Crystal & Space group & Theory & Result \\
\hline
TaVRu2 & P4/mmm & r2SCAN meta-GGA & unscreened Drude plasma energy 5.61 eV; smallest eigenvalue of the unscreened plasma frequency tensor 4.65 eV; lowest plasmon frequency 10.30 eV; solar energy absorption of an opaque layer 38 %; luminous transmittance T_lum for a 10 nm thin film 12 %; width of the hyperbolic frequency range 0.00 eV \\
V₆CrFe₅ & Immm & r2SCAN meta-GGA & shortest V–Fe bond length 2.54 angstrom; shortest V–Cr bond length 2.55 angstrom \\